DFT results

Ba6O3NF2 (C2/m); DFT-r2SCAN; nearest neighbours (Ba–O): 2.68 Å; nearest neighbours (Ba–N): 2.75 Å; nearest neighbours (Ba–F): 2.85 Å
C11H9N5O8 (Cc); r2SCAN+rVV10; nearest neighbours (C–C): 1.37 Å